F₂NbO₄Rb₅ in Amm2 | DFT (r2SCAN) | mean Bader basin volume (Rb): 26.7 Å³ | mean Bader basin volume (Nb): 12.3 Å³ | mean Bader basin volume (O): 20.4 Å³ | mean Bader basin volume (F): 18.7 Å³
AsPd₁₂Sn₃ in P4/mmm | DFT (r2SCAN) | volume: 15.8 Å³ per atom
rock salt titanium monocarbide in Fm3̄m | r²SCAN+rVV10 | shear modulus: 196 GPa | Young's modulus: 473 GPa [experiment: shear modulus 193 GPa (298 K), Young's modulus 448 GPa (bulk value)]
barium triselenide in P4̄2₁m | r²SCAN+rVV10 | mean phonon frequency (Ba): 79 cm-1 | mean phonon frequency (Se): 130 cm-1